Computed values

| Crystal | Space group | Method | Remark | Result |
|---|---|---|---|---|
| Pd2Au | Immm | PET-OMAD-S (machine-learned potential) | - | unit cell volume (6 atoms) 91.84 Å³ |
| monoclinic CoZnAg2S3 | Cc, no. 9 | r2SCAN+rVV10 | - | unit cell volume (Z = 4) 539.3 Å³ |
| cubic ZnLa2Mg | Fm-3m, no. 225 | DFT-PBEsol | - | unit cell volume (16 atoms) 435.7 Å³; volume per atom 27.23 Å³ |
| monoclinic NbLi3O4 | P2_1/m, no. 11 | r2SCAN+rVV10 | - | unit cell volume 150.7 Å³; number of formula units Z 2; volume per atom 9.420 Å³ |
| orthorhombic GdCs2Cl5 | Cmcm, no. 63 | r2SCAN+rVV10 | - | unit cell volume (Z = 4) 1173 Å³ |
| trigonal Ga3AsSb2 | P3m1, no. 156 | DFT-PBE | - | unit cell volume (Z = 1) 167.6 Å³ |
| hexagonal V3TaSe8 | P-6m2, no. 187 | r2SCAN+rVV10 | - | unit cell volume (Z = 1) 251.6 Å³ |
| CuAuGa2Se4 | I-4 | DFT-PBEsol | - | unit cell volume 368.6 Å³; number of formula units Z 2 |
| tetragonal FeMn2Ge | P4/mmm, no. 123 | DFT-PBEsol | - | unit cell volume (Z = 1) 46.55 Å³ |
| monoclinic Zn3HgSe4 | Cm, no. 8 | DFT-PBE | - | unit cell volume 416.2 Å³; number of atoms in the cell 16 |
| Na3NiFe2O6 | C2/m | r2SCAN+U | - | unit cell volume (24 atoms) 249.1 Å³ |
| double perovskite InBa2SbO6 | - | hybrid DFT (HSE06) | - | unit cell volume (40 atoms) 566.4 Å³ |
| B1 ScN | - | DFT (LDA) | - | unit cell volume 86.45 Å³; number of formula units Z 4 |
| Pd5AuBi | P4/mmm | PET-MAD-S 1.6 (machine-learned potential) | - | unit cell volume (7 atoms) 123.9 Å³; volume per atom 17.69 Å³ |
| spinel Fe2CdO4 | Fd-3m, no. 227 | DFT-PBE | not the ground state | unit cell volume (56 atoms) 685.1 Å³ |
| rhombohedral Ga2Zn2Pt2Mg | R-3m, no. 166 | DFT-PBEsol | - | unit cell volume (hexagonal axes) 329.5 Å³; number of formula units Z 3 |